Calculated properties

HgTeCl (C2/m) was studied in r2SCAN+rVV10, where its DOS effective mass m*$_{DOS}$ (holes) equals 0.78 m0, its N$_v$ at room temperature equals 1.7e+19 cm⁻³ and its valence-band separation E$_{v1}$ − E$_{v2}$ equals 0.88 eV.

Within r2SCAN+rVV10, orthorhombic rubidium thallium fluoride RbTl$_2$F$_3$ (#26) is found to have a DOS effective mass m*$_{DOS}$ (holes) of 3.2 m0, a N$_v$ at room temperature of 1.4e+20 cm⁻³ and a valence-band separation E$_{v1}$ − E$_{v2}$ of 0.28 eV.